{"formula": "WC-type NbN", "sg": "P-6m2", "case": "(20-21) surface", "xc": "DFT (r2SCAN)", "surface formation energy [J/m2]": 2.95}
{"formula": "MnNiPdSe6", "sg": "P312", "xc": "DFT (r2SCAN)", "remark": "not the ground state; doubtful: it includes the strain energy of another functional's geometry", "E_form [eV per atom]": -0.41}